Calculated properties

According to r2SCAN+rVV10, ZrSnPo (P4/nmm) has an EFG Vzz (Zr) of -5.18 ×10²¹ V/m², an EFG asymmetry parameter η at the Zr site of 0.00, a magnitude of CQ(Zr) of 22.0 MHz, a max. NQR freq. (Zr) of 6.61 MHz, an EFG Vzz (Sn) of -19.8 ×10²¹ V/m² and an EFG asymmetry parameter η at the Sn site of 0.00.
According to r²SCAN, Ta3Ni2Ga (C2/m) has a crystal density of 13.91 g/cm3, an energy above the lowest-energy combination of other phases of 15 meV/atom and a DOS(EF) of 0.74 per eV per atom.
At the r2SCAN+rVV10 level, C30H30CoF6N6O2 (P-1) shows an energy above the ground-state hull of 278 meV/atom, a cohesive energy of 4.89 eV/atom and a crystal density of 1.58 g/cm3.
According to r²SCAN, Ba2IrAuGe (barium iridium gold germanide) (P4/nmm) has an intensity reflection coefficient at 450 nm of 26 %, an intensity reflection coefficient at 550 nm of 39 %, an intensity reflection coefficient at 633 nm of 44 % and an intensity reflection coefficient at 650 nm of 45 %.